Calculated properties

Formula & Symmetry & Theory & Calculated band gap [eV] \\
\hline
monoclinic Tl2PuSnS4 & P2/m & DFT-HSE06 & 0.00 \\
orthorhombic C8H20Cl4O6Tc & Fdd2 & DFT-HSE06 & 3.28 \\